DFT results

crystal  space group  theory  result
tetragonal Ir$_3$NbV$_2$  #123  r2SCAN  Nb 4d PDOS at E$_F$ (states/eV/Nb atom) 0.78; V 3d PDOS at E$_F$ (states/eV/V atom) 1.14; Ir 5d PDOS at E$_F$ (states/eV/Ir atom) 0.38
rhombohedral Ca$_2$PRh  #160  r²SCAN+rVV10  Ca 3d PDOS at E$_F$ (states/eV/Ca atom) 0.34; Rh 4d PDOS at E$_F$ (states/eV/Rh atom) 0.65; P 3p PDOS at E$_F$ (states/eV/P atom) 0.56